Calculated properties

Compound & Symmetry & Theory & Remark & Result \\
\hline
MgCuAgZn6 & Cm & SevenNet-l3i5 (machine-learned potential) & - & unit-cell volume (Z = 2) 275.6 Å³; volume per atom 15.31 Å³ \\
NbMnAs & P-62m & LDA & not the ground state; doubtful: it relaxed to a cell whose proportions differ from the given one's by over 8% & cell volume 122.3 Å³; number of atoms in the cell 9; volume per atom 13.59 Å³ \\
TiMoCo6 & Fm-3m & LDA & - & cell volume V 344.1 Å³; number of formula units Z 4; volume per atom 10.75 Å³ \\
Ba2Ag2AsSb & P-6m2 & PBEsol & - & unit cell volume 171.4 Å³; number of formula units Z 1 \\
SrCd2YTe4 & P2/m & PBEsol & - & unit cell volume 244.7 Å³; number of formula units Z 1 \\
BSb & F-43m & PBE & - & volume of the conventional unit cell 146.6 Å³; number of atoms in the cell 8 \\
CoNi2Cu3Sn6 & R-3 & MACE-MPA-0 (machine-learned potential) & - & unit cell volume (hexagonal axes, 36 atoms) 657.2 Å³ \\
Zr4PdAg & P4/mmm & r²SCAN & - & unit-cell volume 124.0 Å³; number of formula units Z 1; volume per atom 20.67 Å³ \\